Computed values

Q: What does HSEsol+SOC give for ordered Sn₀.₆Si₀.₄ (R3̄m, rhombohedral)?
A: The calculated band gap is 0.00 eV.

Q: What does r²SCAN give for AlPtO₂ (R3̄m, rhombohedral)?
A: The interband ε2 (0.5 eV) is 14, the interband ε2 (0.75 eV) is 9.6, the interband ε2 (1 eV) is 6.8, the interband ε2 (1.25 eV) is 5.0, the interband ε2 (1.5 eV) is 4.0 and the interband ε2 (2 eV) is 3.2.

Task: estimate the r²SCAN result for Na14Cd2O9 (P-3).
Answer: distance to the next valence band 0.00 eV

Q: What does HSE06 give for CsLiMoO4 (P63)?
A: The electron effective mass is 5.90 m_e.

Q: What does LDA give for Zr₇HfC₄As (R3m, rhombohedral)?
A: The volume is 17.0 Å³/atom.

Task: estimate the dielectric-dependent PBE0 result for an a-Y₀.₈Ta₀.₂O₁.₇/GaN stack (remark: a learned potential made the glass).
Answer: calculated insulator gap 5.838 eV

Q: What does r²SCAN give for PtAgLi₂Cl₈ (P1̄, triclinic)?
A: The electrons per atom (filled shells, Ag 4d) is 9.6, the band centre from the valence band top (filled shells, Ag 4d) is -3.24 eV, the electrons per atom (filled shells, Pt 5d) is 8.0, the band centre from the valence band top (filled shells, Pt 5d) is -4.34 eV, the electrons per atom (filled shells, Cl 3p) is 5.4 and the band centre from the valence band top (filled shells, Cl 3p) is -2.61 eV.

Q: What does PBEsol on HSE06 bands give for conduction electrons in chalcopyrite AlCuSe₂ (I4̄2d, tetragonal)?
A: The density of states mass of all valleys at 300 K is 0.16 m_e, the effective density of states at 300 K is 0.16 ×10¹⁹ per cm³, the modelled Seebeck coefficient at 1e18 per cm3 at 300 K is -220 μV/K, the modelled highest power factor at 300 K is 9.6 μW/(cm K²), the electronic permittivity is 6.50 and the static permittivity is 8.4.